crystal & space group & method & volume [Å³ per atom] \\
\hline
Y₂AsTe & P6₃/mmc & r²SCAN+rVV10 & 27 \\